Calculated properties

GaVMo₃S₈ in R3m was studied in r²SCAN, where its spin splitting between the valence band edges equals 0.40 eV and its CBM offset between the two spin channels equals 0.62 eV.
CsZnMoF6 in Imma was studied in r²SCAN+U, where its spin splitting between the valence band edges equals 1.32 eV and its CBM offset between the two spin channels equals 0.19 eV.
Within r²SCAN, MgAm₂(BO₃)₂ in C2/m is found to have a spin splitting between the valence band edges of 4.56 eV and a CBM offset between the two spin channels of 0.43 eV.
Within r²SCAN+rVV10, NaCeSe₂ in R3̄m is found to have a spin splitting between the valence band edges of 1.55 eV and a CBM offset between the two spin channels of 0.19 eV.
Am(H₂SO₄)₂(HSO₄)₂ in P1̄ was studied in r²SCAN+rVV10, where its spin splitting between the valence band edges equals 5.39 eV and its CBM offset between the two spin channels equals 0.22 eV.
Within r²SCAN+rVV10, C₂₀H₂₄CuN₁₈O₈ in P1̄ is found to have a spin splitting between the valence band edges of 0.35 eV and a CBM offset between the two spin channels of 1.90 eV.
Ba2MoF8 in C2/m was studied in r²SCAN+U, where its spin splitting between the valence band edges equals 1.84 eV and its CBM offset between the two spin channels equals 1.13 eV.
europium thiosilicate (Eu₂SiS₄) in P2₁/m was studied in r²SCAN, where its spin splitting between the valence band edges equals 2.49 eV and its CBM offset between the two spin channels equals 0.48 eV.
CoHC₅O₄ in C2/m was studied in r²SCAN, where its spin splitting between the valence band edges equals 0.86 eV and its CBM offset between the two spin channels equals 0.25 eV.
Within r²SCAN+rVV10, Rb₂NaCmBr₆ in Fm3̄m is found to have a spin splitting between the valence band edges of 0.16 eV and a CBM offset between the two spin channels of 0.86 eV.
Within r²SCAN+U, Na₂UMoO₆ in P2₁/c is found to have a spin splitting between the valence band edges of 2.03 eV and a CBM offset between the two spin channels of 0.33 eV.
K₂NaUCl₆ in P2₁/c was studied in r²SCAN+U, where its spin splitting between the valence band edges equals 3.37 eV and its CBM offset between the two spin channels equals 0.25 eV.